Calculations on Co3OF5 in Cm with r2SCAN+U yield a N<sub>v</sub> at 300 K of 8.3e+20 per cm³, an energy separation to the next valence band of the same spin of 0.08 eV and a separation of the valence-band edges of the two spin channels of 0.19 eV.
Calculations on CeNF in R-3m with HSE06 yield a calculated energy gap of 2.1 eV.
With LDA, we obtain for SrLa in P-6m2 an E<sub>f</sub> of 0.2 eV/atom.
Calculations on UBN in Cmcm with r2SCAN (remark: metallic, and in good metals electrons carry most of the heat) yield a ratio of bulk to shear moduli (K/G) of 1.31, a longitudinal elastic wave velocity (v<sub>l</sub>) of 5.61 km s⁻¹, a transverse speed of sound of 3.45 km s⁻¹, an average elastic wave velocity v<sub>m</sub> of 3.81 km s⁻¹, a Debye temperature θ<sub>D</sub> of 496 K and a minimum phonon thermal conductivity of 1.3 W/m·K.
Calculations on CrTaO<sub>4</sub> in P2/c with r2SCAN+U yield a mean atomic volume of 11 Å^3/atom.
Calculations on amorphous Fe<sub>0.78</sub>Ta<sub>0.1</sub>P<sub>0.12</sub> alloy with r2SCAN (remark: a learned potential made the glass) yield a harmonic lattice specific heat C<sub>V</sub> at 500 K of 0.369 J g⁻¹ K⁻¹ and a harmonic lattice specific heat C<sub>V</sub> at 600 K of 0.373 J g⁻¹ K⁻¹.
Calculations on the point defect Li<sub>i</sub> in rock salt ScN with HSE06 yield an E(+1/0) - E<sub>VBM</sub> of 0.92 eV and an E<sub>CBM</sub> - E(+1/0) of 0.00 eV.
With HSE06, we obtain for NbNiCuIn in F-43m a wavenumber of the lowest-lying optical phonon at the Brillouin zone centre (negative if imaginary) of 140.1 cm⁻¹.
Calculations on Mg<sub>2</sub>Ni<sub>3</sub>Sn in R-3m with r2SCAN yield a mean atomic volume of 15 Å^3/atom.
Calculations on Pm5Sm3N8 in R-3m with r2SCAN shifted to the HSE06 gap (remark: 4f levels left out) yield a calculated absorption onset energy minus bandgap of 0.09 eV, an optical absorption edge at 10 μm⁻¹ (direct transitions only) of 0.82 eV, an α<sub>dir</sub>(589 nm) of 24 per μm and an ideal solar conversion efficiency of a 0.5 micron thick PV cell without phonon-assisted absorption of 19.6 %.
Calculations on O in P42/mnm (at 1.5 GPa) with ωB97X yield a calculated energy gap of 8.8 eV.
Calculations on MgZn<sub>3</sub>Ti<sub>4</sub>O<sub>12</sub> in R3 (temperature: 300) with Boltzmann equation in the hybrid HSE06 yield a Tr(κ<sub>ph</sub>)/3 at 300 K at the HSE06 level of 4.5 W/m·K, a smallest principal value of the HSE06 BTE lattice thermal conductivity tensor at 300 K of 4.40 W/m·K, a max-to-min anisotropy ratio of the phonon thermal conductivity at 300 K from HSE06 BTE calculations of 1.10, an average fractional linewidth Γ/ω at T = 300 K from the HSE06 phonon BTE of 3.14 % and a relative coherence contribution to the lattice thermal conductivity at 300 K (BTE, HSE06) of 18.98 %.